Computed values

We ran r2SCAN+rVV10 on the tetragonal AlInP2(112) [zincblende (110)]/tetragonal AlInAs2(112) [zincblende (110)] interface, fit 2 (remark: not checked against measurements) and found that its valence band discontinuity ΔEv (positive if higher in AlInP2) is -0.49 eV and its conduction band discontinuity ΔEc (positive if higher in AlInP2) is 0.18 eV.
We ran HSE06 hybrid DFT on Sb on Sn's site in Cu2ZnSnS4 [I-4] and found that its transition level ε(+/0) measured from the VBM is 0.65 eV, its transition level ε(+/0) measured down from the CBM is 0.66 eV, its transition level ε(0/-) measured from the VBM is 1.17 eV and its transition level ε(0/-) measured down from the CBM is 0.14 eV.
When HoPdAs [Pnma] is calculated with r2SCAN meta-GGA, the Fermi-level DOS projected onto Ho 5d orbitals (per eV per Ho atom) is 0.030, the Fermi-level DOS projected onto Pd 4d orbitals (per eV per Pd atom) is 0.006, the Fermi-level DOS projected onto As 4s orbitals (per eV per As atom) is 0.00 and the Fermi-level DOS projected onto As 4p orbitals (per eV per As atom) is 0.005.
When La3MgSn12 [P4/mmm] is calculated with r2SCAN meta-GGA, the theoretical band gap including spin-orbit coupling is 0.00 eV.
We ran r2SCAN meta-GGA on VPd3 on Ge(110) and found that its energy per unit interface area is 0.05 J m-2.
We ran r2SCAN meta-GGA on Sr3Rh7Cu2 [R-3m] and found that its cell parameter a is 5.376 Å, its c lattice constant is 25.54 Å, its density ρ is 8.654 g/cm3, its average nearest-neighbour interatomic distance is 2.710 Å, its distance from rhodium to the closest atom in its first coordination shell is 2.563 Å and its maximum first-shell Rh–neighbour separation r_max is 2.710 Å.
We ran r2SCAN meta-GGA on Pd15CuBi4 [P4/mmm] and found that its reflectivity for light of wavelength 450 nm is 64 %, its reflectivity for light of wavelength 550 nm is 66 %, its reflectivity for light of wavelength 633 nm is 66 % and its reflectivity for light of wavelength 650 nm is 66 %.
We ran r2SCAN meta-GGA on Li3PaSn2S6 [C2/m] and found that its atomic volume is 21.7 Å³/atom.
We ran r2SCAN+rVV10 on body-centered cubic Mo(110) on a brownmillerite Ca2Al2O5(010) substrate (remark: this method failed a lab check: work of separation) and found that its ideal work of separation is 1.90 J m-2.
When a Ni_{Ir} center in Mg4IrPtSn2 [P-6m2] (substitution level 1/4) is calculated with DFT-LDA, the near-Fermi-level density of states (DOS, window half-width ≈ 0.4 eV) is 0.230 states/eV per atom.
When C12H8CoN4O2 [P21/c] is calculated with r2SCAN+rVV10 shifted to the HSE06 gap, the refractive index in the long-wavelength limit is 1.84, the high-frequency relative permittivity is 3.38, the 589 nm refractive index is 1.91, the birefringence Δn at long wavelengths is 0.298, the Δn(589 nm) is 0.327 and the Abbe number Vd is 14.
When a Mg_{Lu} center in Lu3B5O12 [Pmna] (site multiplicity 8, Wyckoff letter i, coordinates 0.14, 0.0, 0.31) is calculated with r2SCAN with HSE06 band edges (remark: further charges may be stable), the number of unpaired electrons in the 0 charge state is 1 and the number of unpaired electrons in the -1 charge state is 0.00.
We ran HSE06 hybrid DFT on Ba2CuZnO4 [P4/mmm] and found that its maximum absolute local magnetic moment on Cu (atomic-sphere integration) is 0.66 Bohr magnetons.
We ran r2SCAN+U and HSE06 on Mg3Co2O7 [Cmc21] (remark: signs depend on the cell's orientation) and found that its piezoelectric matrix element d15 (strain-charge form) is 1.7 pC/N, its piezoelectric matrix element d24 (strain-charge form) is 0.8 pC/N, its piezoelectric matrix element d31 (strain-charge form) is -1.6 pC/N, its piezoelectric matrix element d32 (strain-charge form) is -0.8 pC/N and its piezoelectric matrix element d33 (strain-charge form) is 2.5 pC/N.
When Au2B2SeS3 [C2] is calculated with r2SCAN meta-GGA, the energy above the convex hull is 252 meV per atom, the E_coh is 3.92 eV/atom, the density ρ is 7.33 g/cm3 and the E_form (SOC) is -0.084 eV/atom.
When non-crystalline 69.6HfO2·10.5Al2O3·19.9SiO2 is calculated with r2SCAN with HSE06's shift (remark: a learned potential made the glass), the theoretical Tauc gap is 5.643 eV and the n (λ = 633 nm) is 1.930.
When Cd2OS [Pna21] is calculated with HSE06 hybrid DFT, the atomic volume is 20.3 Å³/atom.
We ran HSE06 + SOC on electrons in Cd2P3Cl [C2/c] and found that its maximum S²σ/τ at 300 K is 5.0 ×10¹⁰ W/(m K² s), its maximum S²σ/τ at 600 K is 14 ×10¹⁰ W/(m K² s) and its maximum S²σ/τ at 900 K is 24 ×10¹⁰ W/(m K² s).
We ran r2SCAN meta-GGA on SrSi7P10 [P1] (at a temperature of 600 K) and found that its lattice contribution to the thermal conductivity parallel to a is 1.2 W/m·K, its κL along b is 1.1 W/m·K and its phonon thermal conductivity parallel to c is 1.0 W/m·K.
When Sr3Te2Se [P-3m1] is calculated with HSE06 hybrid DFT, the theoretical bandgap energy is 2.47 eV.
We ran r2SCAN+rVV10 shifted to the HSE06 gap on PdAu2F8 [C2/m] and found that its E_onset (direct absorption, α = 10/μm) is 1.56 eV and its theoretical maximum power conversion efficiency of a 0.5 μm thick solar cell from direct absorption is 27.9 %.
When the Ba2FeO3F (100) surface [P4/nmm] (outermost layer Ba2FeO3F, subsurface Ba2FeO3F, from the bulk band edges) is calculated with r2SCAN+U, the surface ionization potential is 3.92 eV.
When In5Ga2As7 [R3m] is calculated with r2SCAN meta-GGA, the wavenumber of the lowest-lying optical phonon at the Brillouin zone centre (negative if imaginary) is 26.90 cm^-1, the Tr(κL)/3 at 300 K is 14.75 W/m·K, the basal-plane (⊥ c) lattice thermal conductivity at T = 300 K is 15.76 W/m·K, the c-axis κ_lat at 300 K is 12.73 W/m·K and the isotopically pure lattice thermal conductivity κ_pure at 300 K, averaged over x, y and z is 14.81 W/m·K.
We ran HSE06 hybrid DFT on Bi4TaO8Cl [P4/mmm] and found that its theoretical minimum direct energy gap is 2.83 eV, its theoretical band gap including spin-orbit coupling is 2.28 eV and its theoretical min. direct gap (incl. SOC) is 2.59 eV.
We ran r2SCAN meta-GGA on Y12Cu6Al [Im-3] and found that its interband imaginary permittivity ε″ at 0.5 eV is 71, its interband imaginary permittivity ε″ at 0.75 eV is 56, its interband imaginary permittivity ε″ at 1 eV is 41, its interband imaginary permittivity ε″ at 1.25 eV is 34, its interband imaginary permittivity ε″ at 1.5 eV is 22 and its interband imaginary permittivity ε″ at 2 eV is 16.
When cubic VN(100) on a hexagonal SrAg5(0001) substrate, fit 2 is calculated with r2SCAN+rVV10, the ideal work of separation is 1.42 J m-2, the minimum interfacial distance is 2.34 Å and the ΔΦ (VN relative to SrAg5) is 0.0220 eV.
We ran r2SCAN shifted to the HSE06 gap on CaLa2PdO6 [P21/c] and found that its index of refraction at 589 nm for light polarized 53° from the c-axis is 2.27, its index of refraction at 18° to the a-axis for a wavelength of 589 nm is 2.29 and its b-axis refractive index at 589 nm is 2.30.
When Cu4GaTe5 [R3m] is calculated with r2SCAN+rVV10, the stiffness coefficient c11 is 82.7 GPa, the stiffness coefficient c12 is 55.6 GPa, the stiffness coefficient c13 is 46.5 GPa, the stiffness coefficient c33 is 88.0 GPa, the stiffness coefficient c44 is 8.9 GPa and the stiffness coefficient c14 is -5.1 GPa.
We ran optPBE-vdW on InSb4Se7 [P-3m1] and found that its wavenumber of the lowest-lying optical phonon at the Brillouin zone centre (negative if imaginary) is 16.40 cm^-1.
We ran r2SCAN meta-GGA on Ag4PdF7 [P1] and found that its shortest Ag–F bond length is 2.11 Å and its shortest Pd–F bond length is 2.11 Å.
When the N 1s XPS peak of beta-TaON [P21/c] (reference: TiN, in space group 225) is calculated with r2SCAN meta-GGA, the binding energy below the valence band edge is 394.70 eV, the BE shift is -2.47 eV, the initial-state CLS is -3.08 eV and the final-state part of the XPS binding energy shift is 0.61 eV.
When Ti10B5CSi4 [Pm] is calculated with HSE06 hybrid DFT, the theoretical bandgap energy is 0.00 eV.